Simulation summary

r2SCAN with HSE06's shift run on a-Ge5Si15Se80 (at.%) (remark: a learned potential made the glass) finished: n at 1550 nm = 2.294
r2SCAN with HSE06's shift run on amorphous Ge31Se52Te17 (remark: a learned potential made the glass) finished: n at 1550 nm = 2.779